DFT results

At the GGA-PBE level, ordered Hf₀.₅Ti₀.₅O₂ [P2/c, monoclinic] shows a unit cell volume (12 atoms) of 156.0 Å³ and a volume per atom of 13.00 Å³.

At the GGA-PBEsol level, Ba2NiB2O6 [C2/m] shows a unit cell volume (Z = 2) of 267.0 Å³ and a volume per atom of 12.14 Å³.

At the GGA-PBEsol level, B4C3 [R-3m] shows a cell volume (hexagonal axes, Z = 3) of 131.3 Å³.

According to r²SCAN, In₂Ga₂Al₂SbN₅ [C2, monoclinic] has a unit cell volume (Z = 4) of 702.8 Å³.

According to HSE06+D3, InAlSeS2 [Cmc21] has a unit cell volume of 447.6 Å³ and a number of atoms in the cell of 20.

At the PW91 level, TiSi₃O₈ [P2/m, monoclinic] shows a unit cell volume of 104.1 Å³ and a number of atoms in the cell of 12.

According to r²SCAN, Ga₃As₂N [Cmc2₁, orthorhombic] has a unit cell volume of 436.1 Å³, a number of formula units Z of 4 and a volume per atom of 18.17 Å³.

According to HSE, NaBi₃O₄I₂ [Amm2, orthorhombic] has a cell volume V of 430.8 Å³ and a number of formula units Z of 2.

At the GGA-PBEsol level, Si₂CGe [C2, monoclinic] shows a conventional cell volume (Z = 6) of 357.9 Å³.

At the r²SCAN level, Ra2PdWO6 [Fm-3m] shows a cell volume (Z = 4) of 586.0 Å³.

According to r²SCAN, MgCdHf₂Ti₂O₁₀ [Cm, monoclinic] has a unit-cell volume of 410.4 Å³ and a number of formula units Z of 2.

According to SevenNet-l3i5+D3(BJ) (machine-learned potential), potassium magnesium fluoride fluoroperovskite has a unit cell volume (5 atoms) of 64.70 Å³ and a volume per atom of 12.94 Å³.

According to PBE+D3(BJ), WReS₃Se [P3m1, trigonal] has a unit cell volume of 213.5 Å³, a number of formula units Z of 2 and a volume per atom of 17.79 Å³.

At the GGA-PBEsol level, AlTaNbW₅ [Pm, monoclinic] shows a conventional cell volume (8 atoms) of 128.0 Å³.

At the MACE-MPA-0 (machine-learned potential) level, Ga3Al2N2As3 [R3m] shows a unit cell volume (hexagonal axes, 30 atoms) of 545.6 Å³.

At the PET-OMat-S (machine-learned potential) level, MnFePtNi₅ [P4/mmm, tetragonal] shows a volume of the conventional unit cell of 94.63 Å³ and a number of atoms in the cell of 8.